Calculated properties

Compound, Symmetry, Case, experimental value, Method, Result
(100) AgIn₃As₂Te₂ surface, "P4̄m2, no. 115", terminated by AgInAsTe over In₂AsTe, -, r2SCAN+rVV10, work function Φ 4.87 eV
SrGeSeO₆, "P312, no. 149", at 300 K, -, DFT-r2SCAN, lattice thermal conductivity 11 W m⁻¹ K⁻¹; lattice thermal conductivity κ_pure of isotopically pure material 11 W m⁻¹ K⁻¹; lattice thermal conductivity at a crystallite size of 100 nm 7.5 W m⁻¹ K⁻¹; lattice thermal diffusivity 4.7 mm²/s; ρc_v 2.34 MJ/(m³ K); C_v-weighted anharmonic phonon linewidth as % of frequency 1.1
Ti₆NiTe₂ (titanium nickel telluride), "P6̄2m, no. 189", -, -, DFT-r2SCAN, B_0 129 GPa
α-ZnP₂O₆, "C2/c, no. 15", -, ZnP2O6 (amorphous): linear thermal expansion coefficient = 5.8 10⁻⁶/K, DFT-r2SCAN, mean coefficient of linear thermal expansion at 100 K 4.0 10⁻⁶/K; mean coefficient of linear thermal expansion at 200 K 6.3 10⁻⁶/K; mean coefficient of linear thermal expansion at 300 K 7.3 10⁻⁶/K; mean coefficient of linear thermal expansion at 400 K 8.0 10⁻⁶/K; mean coefficient of linear thermal expansion at 500 K 8.4 10⁻⁶/K; mean coefficient of linear thermal expansion at 700 K 8.8 10⁻⁶/K
film of ErSb on β-Ga₂O₃(001), -, -, -, DFT-r2SCAN, specific interfacial energy -2.85 J m⁻²
Co2FeV3(PO4)6, P1, -, -, r2SCAN+U, density 3.47 g/cm³
CaTl₂I₄ (calcium thallium iodide), "C2/m, no. 12", "(100) slab, 6.5 Å film", -, DFT-PBEsol, mean NN distance 3.120 angstrom; extent of the slab's atomic coordinates along the surface normal 4.146 angstrom; minimum interatomic distance 3.051 angstrom
Zn₂GeSe₄, "I4̄, no. 82", -, -, DFT-r2SCAN, shear elastic modulus 26.7 GPa; Young's modulus 66.9 GPa; lateral contraction ratio ν 0.25; density 5.15 g/cm³; bulk modulus 44.5 GPa; universal anisotropy 0.90